We ran r2SCAN on IrNi3Sb8 [P2/m] and found that its net magnetic moment is 0.00 μB/atom.
When MgCu7Y8O20 [P1] is calculated with r2SCAN, the electron mass (along a) is 13 m_e.